tetragonal Rb3Hg2Br5Cl2 (I4/mmm); r2SCAN+rVV10; electron density of states mass: 0.47 m_e; effective density of conduction states at 300 K: 8e+18 per cm³; distance to the next conduction band: 1.73 eV; hole mass: 0.66 m_e; hole density of states mass: 1.8 m_e; effective density of valence states at 300 K: 6.2e+19 per cm³